[r2SCAN+rVV10] K2P2S6 (space group Immm): hole mass along the a-axis = 0.52 m0, c-axis hole effective mass = 1.1 m0, hole eff. mass (b direction) = 11 m0
[HSE06] MnTeO2 (space group R-3m): calculated bandgap = 0.00 eV
[HISS] Sr2AuCuP2 (space group P-6m2) (remark: doubtful): calculated bandgap = 0.48 eV
[r2SCAN+D4] Bi2Se2Te (space group R3m), sheet, 1 layer: cleavage energy = 0.26 J/m^2